Computed values

Task: estimate the HSE06 result for As on Se's site in AgBSe2 (space group I-42d).
Answer: transition level above valence band (0/-1) 0.96 eV and transition level below conduction band (0/-1) 1.66 eV

Q: What does PET-MAD-S 1.6 (machine-learned potential) give for rhombohedral strontium gold arsenide Sr₂AuAs (space group No. 160)?
A: The elastic Debye temperature is 174.2 K.

Task: estimate the r²SCAN result for monoclinic ordered ScHf₂.₅Zr₂.₅ (space group No. 12).
Answer: plasma frequency 3.62 eV, rms Fermi velocity 2.84 ×10⁵ m/s, resistivity times mean free path 11.9 ×10⁻¹⁶ Ω m², lowest plasma frequency 3.33 eV, highest plasma frequency 4.02 eV and resistivity times mean free path along best axis 10.5 ×10⁻¹⁶ Ω m²

Q: What does r²SCAN give for orthorhombic yttrium silver silicide YAgSi₂ (space group No. 63) (remark: metallic, and in good metals electrons carry most of the heat)?
A: The bulk over shear modulus is 1.85, the longitudinal sound speed is 5.56 km/s, the transverse sound speed is 3.11 km/s, the mean sound speed is 3.47 km/s, the Debye temperature is 389 K and the minimum lattice thermal conductivity is 0.93 W/(m K).

Task: estimate the HSE06 + SOC result for holes in tetragonal Cd₄Te₂SeS (space group No. 121).
Answer: Seebeck coefficient at 600 K (doping 1e+18 per cm³) 545 μV/K, Seebeck coefficient at 600 K (doping 1e+19 per cm³) 353 μV/K, Seebeck coefficient at 600 K (doping 1e+20 per cm³) 193 μV/K and Seebeck coefficient at 600 K (doping 1e+21 per cm³) 84 μV/K

Q: What does r²SCAN+rVV10 give for In(101) bonded to TiN(110) (rock salt structure)?
A: The work of separation is 1.89 J/m², the work of adhesion (at most twice the metal's surface energy) is 1.03 J/m², the contact angle is 0 degrees and the spacing is 2.33 Å.

Q: What does r²SCAN+rVV10 give for Ag(111) bonded to TiSi-terminated Ti₅Si₃(0001) (Mn5Si3 structure)?
A: The work of separation is 2.33 J/m², the work of adhesion (at most twice the metal's surface energy) is 2.33 J/m², the contact angle is 28 degrees and the spacing is 2.19 Å.

Task: estimate the r²SCAN result for rhombohedral Ba₂MgC₆O₆N₆ (space group No. 148).
Answer: mean phonon frequency (Ba) 98 cm-1, mean phonon frequency (Mg) 290 cm-1, mean phonon frequency (C) 986 cm-1, mean phonon frequency (O) 517 cm-1 and mean phonon frequency (N) 716 cm-1

In the lab, K2S2O7 (C2/c) shows a density of 2.512 g/cm³ (monoclinic).
Task: estimate the r²SCAN result for monoclinic K₂S₂O₇ (potassium pyrosulphate) (space group No. 15).
Answer: shear modulus 12.7 GPa, Young's modulus 32.9 GPa, Poisson ratio 0.30, density 2.58 g/cm³, hydrostatic bulk modulus 25.7 GPa and universal anisotropy index 1.7

Task: estimate the r²SCAN+U shifted to the HSE06 gap result for rhombohedral Tl₂CoGeO₆ (space group No. 146).
Answer: calculated onset above band gap 0.96 eV, onset of direct absorption at 10 per μm 2.83 eV, direct absorption at 589 nm 1.4 per μm and efficiency of an ideal solar cell 0.5 μm thick by direct absorption 13.2 %

Q: What does r²SCAN give for tetragonal Ca-Ir-Zn compound CaIr₄Zn₈ (space group No. 139)?
A: The states at the Fermi level per eV per atom of its element (Ca 3d) is 0.25, the states at the Fermi level per eV per atom of its element (Ir 5d) is 0.51 and the states at the Fermi level per eV per atom of its element (Zn 3d) is 0.015.

Q: What does HSE06 give for the (010) surface of NaHgSe (space group C2/m) (5.4 Å film)?
A: The calculated band gap is 2.82 eV.

Task: estimate the PBEsol result for Mg2TaN3 (space group C2/c).
Answer: lowest optical phonon at the zone centre (negative if imaginary) 118.8 cm⁻¹, mean electronic relative permittivity 6.206, mean lattice thermal conductivity at 300 K 20.93 W/(m K), mean lattice thermal conductivity at 300 K with a single isotope of each element 21.10 W/(m K) and long-wavelength refractive index (mean over directions) 2.491

Task: estimate the r²SCAN result for rhombohedral yttrium rhodium hydride YRh₃H₆ (space group No. 155).
Answer: nearest neighbours (Rh–H) 1.76 Å and nearest neighbours (Y–H) 2.36 Å

Q: What does r²SCAN shifted to the HSE06 gap + SOC give for tetragonal Rb₂PoBr₂Cl₄ (space group No. 87)?
A: The onset of direct absorption at 1 per μm is 3.03 eV, the calculated onset above band gap is 0.37 eV, the onset of direct absorption at 10 per μm is 3.03 eV, the direct absorption at 589 nm is 0.00 per μm and the efficiency of an ideal solar cell 0.5 μm thick by direct absorption is 3.6 %.

Q: What does HSE06 give for K2Pu2Br7 (space group Cmmm)?
A: The calculated band gap is 0.00 eV.

Q: What does optPBE-vdW give for trigonal Hf₂TiS₃Se₃ (space group No. 156) (remark: doubtful: the gap is so narrow that the bands may be inverted)?
A: The hole mass (harmonic mean over directions) is 0.165 m_e.

Q: What does r²SCAN give for tetragonal calcium scandium germanide CaScGe (space group No. 129)?
A: The sunlight absorbed by an opaque piece is 59 %, the daylight through a 10 nm film is 29 %, the width of hyperbolic range is 0.00 eV and the mean interband ε2 from 800 to 2500 nm is 7.8.

Task: estimate the r²SCAN with HSE06 band edges result for a substitutional Sn impurity at the Bi site (Sn_Bi) in cubic Bi₄Ge₃O₁₂ (bismuth orthogermanate) (space group No. 220).
Answer: zero phonon line (electron capture at charge 0) 2.59 eV, relaxation energy (electron capture at charge 0) 1.07 eV, mean phonon energy (electron capture at charge 0) 54 meV, lower bound on the Huang Rhys factor (electron capture at charge 0) 20.1, classical barrier to nonradiative capture (electron capture at charge 0) 0.53 eV and emission peak if radiative (electron capture at charge 0) 1.51 eV

Q: What does r²SCAN give for rhombohedral Y-Pt-Ag compound Y₄Pt₂Ag (space group No. 166)?
A: The electrons per atom (filled shells, Y 4d) is 2.0, the band centre from the Fermi level (filled shells, Y 4d) is -2.23 eV, the electrons per atom (filled shells, Pt 5d) is 9.0, the band centre from the Fermi level (filled shells, Pt 5d) is -3.64 eV, the electrons per atom (filled shells, Ag 4d) is 9.7 and the band centre from the Fermi level (filled shells, Ag 4d) is -5.50 eV.

Q: What does r²SCAN+rVV10 give for tetragonal Na₂ZnGeSe₄ (space group No. 82)?
A: The volume is 25.6 Å³ per atom.

Task: estimate the HSE06 result for Ge on C's site in 4H-SiC (space group P63mc) (site 2b at 1/3 2/3 0.44).
Answer: zero phonon line (electron capture at charge +1) 2.71 eV, relaxation energy (electron capture at charge +1) 0.32 eV, mean phonon energy (electron capture at charge +1) 86 meV, lower bound on the Huang Rhys factor (electron capture at charge +1) 3.7, classical barrier to nonradiative capture (electron capture at charge +1) 4.50 eV and emission peak if radiative (electron capture at charge +1) 2.39 eV

Task: estimate the r²SCAN result for monoclinic BiNF₃ (space group No. 15).
Answer: mean Bader basin volume (Bi) 19.0 Å³, mean Bader basin volume (N) 17.9 Å³ and mean Bader basin volume (F) 15.3 Å³

Task: estimate the r²SCAN result for the 119Sn Mössbauer effect in tetragonal strontium gold tin germanide SrAu₂SnGe (space group No. 129).
Answer: isomer shift against CaSnO3 or SnO2 (Sn) 2.21 mm/s, quadrupole splitting (Sn) 0.87 mm/s, field gradient Vzz (Sn) -10.5 ×10²¹ V/m² and field gradient's asymmetry (Sn) 0.00